K2Na2InAl3Bi4Sb12 (space group Pm), temperature: 600, bands: hse06, carriers: electrons, doping: 19 by AMSET without the carriers' screening of phonons (r²SCAN's bands fitted to HSE06's, with spin-orbit coupling) => POP share of the total electron scattering rate at 600 K (pure crystal) 79 %, 1/τ_POP (electrons, pure crystal, 600 K) 53.4 per ps, σ (AMSET, n_e = 10¹⁹ cm⁻³, T = 600 K) 90 S/cm, Seebeck coefficient calculated with AMSET at 600 K and an electron concentration of 10¹⁹ cm⁻³ -367 uV/K
rhombohedral YBi₃Te₆ (space group R3m) by AMSET without the carriers' screening of phonons (r²SCAN's bands fitted to HSE06's, with spin-orbit coupling) => POP share of the total electron scattering rate at 600 K (pure crystal) 91 %, AMSET n-type PF_best/PF_worst at 600 K and the optimal doping for the best axis 25.0, maximum n-type power factor along the best axis at 600 K (AMSET) 16.5 μW/(cm K²), σ (AMSET, n_e = 10¹⁹ cm⁻³, T = 600 K) 121 S/cm, electron mobility at n = 10¹⁹ cm⁻³ and 600 K (AMSET) 52 cm² V⁻¹ s⁻¹